Simulation summary

LaOs2Zn2C (P4/mmm, tetragonal) by hybrid DFT (HSE06) => atomic volume 15.9 Å^3/atom
BiZn2VO6 (P-1, triclinic), vanadium vacancy defect by r²SCAN with HSE06 band edges => transition level ε(0/-) measured from the VBM 1.96 eV, transition level ε(0/-) measured down from the CBM 2.09 eV, transition level ε(-/2-) measured from the VBM 1.96 eV, transition level ε(-/2-) measured down from the CBM 2.08 eV
Sc6PtAu5 (Immm, orthorhombic) by DFT (r2SCAN) => real part of the dielectric function at 633 nm -3.9, imaginary part of the dielectric constant at a wavelength of 633 nm 5.4
RaV2F6 (P-31m, trigonal) by r²SCAN+U => effective mass of electrons 0.53 mₑ
Lu3Al (P63/mmc, hexagonal), (21-31) slab by DFT (r2SCAN) => surface energy γ 1.34 J/m^2
KNa2LaBr6 (R3, rhombohedral) by r²SCAN+rVV10 shifted to the HSE06 gap => ordinary refractive index at 589 nm 1.72, n (E ∥ c, λ = 589 nm) 1.71
NaAlH4 (I41/a), (101) surface, ending in Na over H by DFT (r2SCAN) => direction-averaged surface stress (tensile positive) 0.0 N/m
Ag3AsS4 (I-42m), S vacancy, in the growth that favours it most by r²SCAN with HSE06 band edges (remark: further charges may be stable) => midgap formation energy 0.63 eV